According to r2SCAN, cubic dipotassium hexafluoromanganate has a unit cell volume (36 atoms) of 535.0 Å³ and a volume per atom of 14.86 Å³.
At the PBEsol level, KInO2 (R-3m) shows a cell volume (hexagonal axes, 12 atoms) of 173.3 Å³.
At the PBE level, HfZrGeSiS8 (I-4) shows a conventional cell volume (24 atoms) of 462.8 Å³.
According to r2SCAN+rVV10, K5Sb3 (Cmcm) has a unit cell volume of 1263 Å³ and a number of atoms in the cell of 32.
At the RPBE level, alpha-aluminium shows a unit cell volume (4 atoms) of 66.32 Å³.
According to PET-OMat-S (machine-learned potential), UCu2Si2 (I4/mmm) has a conventional cell volume (10 atoms) of 156.2 Å³.
At the rev-vdW-DF2 level, Na2PbBr4 (Cmmm) shows a conventional cell volume (Z = 2) of 444.5 Å³.
At the LDA level, LaPdInGa2 (I-4m2) shows a conventional cell volume (Z = 2) of 198.5 Å³.
At the PBEsol level, silver bismuth sulphide (R-3m) shows a cell volume V (hexagonal axes) of 254.6 Å³, a number of atoms in the cell of 12 and a volume per atom of 21.22 Å³.
At the SevenNet-0 (machine-learned potential) level, MnPt6In (P4/mmm) shows a conventional cell volume of 127.8 Å³, a number of atoms in the cell of 8 and a volume per atom of 15.97 Å³.
According to HSE06, CsMnFeCl6 (P312) (remark: not the ground state) has a conventional cell volume (9 atoms) of 284.4 Å³.
According to r2SCAN, chalcopyrite magnesium germanium diarsenide has a cell volume V (16 atoms) of 395.5 Å³ and a volume per atom of 24.72 Å³.
According to MACE-MPA-0 (machine-learned potential), titanium monosilicide (P63/mmc) has a volume of the unit cell of 82.61 Å³ and a number of atoms in the cell of 4.
At the r2SCAN level, zinc-blende aluminium arsenide shows a unit cell volume of 183.1 Å³ and a number of formula units Z of 4.
At the PBEsol level, KSr2Ca3 (P4/mmm) (remark: doubtful) shows a unit-cell volume of 288.8 Å³, a number of atoms in the cell of 6 and a volume per atom of 48.13 Å³.
According to r2SCAN, Ba2BiTaO6 (P4/mmm) has a volume of the conventional unit cell of 158.8 Å³ and a number of atoms in the cell of 10.